Simulation summary

Crystal & Symmetry & Functional & Minimum distance between any two atoms [angstrom] \\
\hline
potassium tetrachloroferrate(III) & P2₁/c, monoclinic & hybrid DFT (HSE06) & 2.202 \\